Calculated properties

compound	space group	case	functional	remark	result
calcite-type FeBO3	-	substitutional zinc impurity at the iron site (Zn_Fe), 1 in 8	PBEsol+DMFT	-	maximum dynamically screened moment of a d shell in the paramagnetic state 4.706 Bohr magnetons; max. instantaneous d moment 4.733 Bohr magnetons
Ti2VIr	P42/mmc	-	DFT (r2SCAN)	-	magnitude of ms(Ti) with SOC 0.28 Bohr magnetons
La5TcSn2	Ibam	-	r²SCAN+rVV10	-	volume per atom 31.1 Å³ per atom
MgRh3Zn4	P4/mmm	-	DFT (r2SCAN)	-	volume per atom 13.8 Å³ per atom
LaRhPdIn2	P4/nmm	-	DFT (r2SCAN)	-	calculated band gap Eg 0.00 eV
SnTe	P63/mmc	-	r²SCAN+rVV10	-	plasma frequency 2.47 eV; rms Fermi velocity ⟨v_F²⟩^(1/2) 7.03 ×10⁵ m/s; λ × ρ0 60.9 ×10⁻¹⁶ Ω m²; min. plasma freq. 2.03 eV; Drude plasma energy (maximum over directions) 3.17 eV; resistivity–mean free path product along the best axis 39.2 ×10⁻¹⁶ Ω m²
amorphous Sc2O3	-	C on O's site, mean over sites	hybrid DFT (HSE06)	this method failed its lab check; a learned potential made the glass	(1+/2-) thermodynamic transition level above the valence band edge 3.37 eV; (1+/2-) thermodynamic transition level below the conduction band edge 2.12 eV
MoRu	P-3m1	-	SevenNet-l3i5 (machine-learned potential)	-	volume per atom 15.2 Å³ per atom
AgCu2PSe4	I-42m	-	GW (G₀W₀@r²SCAN)	-	quasiparticle weight at the valence band maximum 0.70; QP renormalization factor Z_CBM 0.75
La2YGa3N6	C2	-	DFT-PBEsol	-	hole conductivity effective mass (directional harmonic mean) 1.551 m_e; energy of mixing ΔE_mix (reference states: LaGaN2 and YGaN2, both in space group P3121) 2.742 meV atom⁻¹
CsYMo2O8	P2/c	conduction electrons	r²SCAN+SOC	-	thermopower at 300 K for a doping level of 1e+18 cm⁻³ -653 μV/K; thermopower at 300 K for a doping level of 1e+19 cm⁻³ -455 μV/K; thermopower at 300 K for a doping level of 1e+20 cm⁻³ -261 μV/K; thermopower at 300 K for a doping level of 1e+21 cm⁻³ -101 μV/K
AgAl2Se4	P-42m	-	DFT (r2SCAN)	-	bulk modulus B 39 GPa
VWCo6	P-6m2	-	DFT (r2SCAN)	-	real part of the dielectric function at 633 nm 11; imaginary part of the dielectric constant at a wavelength of 633 nm 58
Rb2UF6	Cmcm	-	r²SCAN+U	-	μ_0M_s 0.15 T
LaPt4Sn	F-43m	-	DFT (r2SCAN)	-	avg. Bader charge (La) 1.63 e; avg. Bader charge (Pt) -0.56 e; avg. Bader charge (Sn) 0.60 e
Ba2TiO4	P21/c	interstitial H	DD-RSH-CAM	-	(1+/1-) thermodynamic transition level above the valence band edge 5.10 eV; (1+/1-) thermodynamic transition level below the conduction band edge 2.20 eV